ScFeIr2 [Fm-3m]
functional: r²SCAN
cell volume V: 240.5 Å³
number of atoms in the cell: 16

ilmenite cadmium metastannate [R-3, no. 148]
functional: PBE+D3(BJ)
unit cell volume (hexagonal axes): 404.7 Å³
number of formula units Z: 6

HgCoF5 [P21/c, no. 14]
functional: PBE+U
unit cell volume (28 atoms): 413.0 Å³

CaTl2SiSe4 [I-42m, no. 121]
functional: GGA-PBEsol
unit cell volume: 426.9 Å³
number of formula units Z: 2

orthorhombic lead hafnate [Pbam, no. 55]
functional: PBEsol, at 300 K with vibrations, on the crystal relaxed again in that
cell volume: 560.4 Å³
number of atoms in the cell: 40

CuAu-type NiPt
functional: MEAM (force field)
unit cell volume: 25.99 Å³
number of formula units Z: 1

RbMo3O6 [P21/m, no. 11]
functional: r²SCAN
conventional cell volume: 302.6 Å³
number of formula units Z: 2

PaCoPb [F-43m, no. 216]
functional: r²SCAN
cell volume: 264.0 Å³
number of formula units Z: 4

TlY2CuS4 [Cmcm, no. 63]
functional: HSE
unit-cell volume: 739.5 Å³
number of atoms in the cell: 32

Cs2MgSn3Se8 [P212121, no. 19]
functional: PBE0
unit cell volume: 2061 Å³
number of atoms in the cell: 56

Ca2Pb2CuFeO6 [Pnc2, no. 30]
functional: r2SCAN+U
volume of the conventional unit cell (Z = 2): 349.9 Å³
volume per atom: 14.58 Å³

Sr3MgGeN4 [Pnna, no. 52]
functional: HSE
unit cell volume (Z = 4): 587.5 Å³

LiZnSb [F-43m]
functional: r²SCAN
unit cell volume (12 atoms): 255.2 Å³
volume per atom: 21.27 Å³

Pd2AgAu [Imma, no. 74]
functional: r²SCAN
unit cell volume: 257.0 Å³
number of atoms in the cell: 16

Si2CGe [Pmn21, no. 31]
functional: revTPSS
unit cell volume: 117.4 Å³
number of formula units Z: 2
volume per atom: 14.68 Å³

Ti4SiAs3 [P-6m2]
functional: r²SCAN
volume of the conventional unit cell: 137.7 Å³
number of atoms in the cell: 8

Ca2LaAl [P4mm, no. 99]
functional: r²SCAN
volume of the conventional unit cell (Z = 1): 138.5 Å³

HfSb2O6 [P3, no. 143]
functional: r2SCAN+rVV10
unit cell volume (9 atoms): 120.9 Å³

sodium hexafluorogallate [R-3, no. 148]
functional: r2SCAN+rVV10
unit cell volume (hexagonal axes, Z = 3): 368.1 Å³

Gd(NO3)(OH)2 [P21, no. 4]
functional: vdW-DF3-opt2
cell volume: 178.7 Å³
number of formula units Z: 2

Li2ScGaS4 [I-4, no. 82]
functional: GGA-PBEsol
cell volume: 337.6 Å³
number of atoms in the cell: 16
volume per atom: 21.10 Å³

MgCd2Hg2Te5 [C2/m]
functional: PET-OMAD-S (machine-learned potential)
cell volume V: 537.7 Å³
number of atoms in the cell: 20

Ni [Im-3m]
functional: PW91
unit cell volume: 21.94 Å³
number of atoms in the cell: 2

VCu [P4/mmm]
functional: GGA-PBEsol
volume of the unit cell (Z = 1): 24.13 Å³

Y6C3I7 [Cm, no. 8]
functional: GGA-PBE
cell volume (Z = 2): 962.2 Å³

Al4Si3GeO14 [R-3m]
functional: MACE-MPA-0 (machine-learned potential)
unit-cell volume (hexagonal axes, 66 atoms): 590.0 Å³
volume per atom: 8.940 Å³

InSbSe2 [P4/mmm, no. 123]
functional: DFT-LDA
volume of the unit cell (4 atoms): 99.26 Å³

LiBeP [P-6m2, no. 187]
functional: PET-MAD-S 1.6 (machine-learned potential)
volume of the unit cell: 43.89 Å³
number of atoms in the cell: 3

AgRhPtBi [F-43m]
functional: MACE-MPA-0 (machine-learned potential)
unit cell volume (Z = 4): 294.4 Å³
volume per atom: 18.40 Å³

Zr4NiBi2 [I4/mcm, no. 140]
functional: GGA-PBEsol
volume of the unit cell: 624.0 Å³
number of formula units Z: 4
volume per atom: 22.28 Å³

GaAl2N3 [P3m1, no. 156]
functional: PET-OMat-S+D3(BJ) (machine-learned potential)
unit cell volume (6 atoms): 64.71 Å³
volume per atom: 10.78 Å³

Sc2O2S [P63/mmc]
functional: r2SCAN+rVV10
unit cell volume: 134.2 Å³
number of formula units Z: 2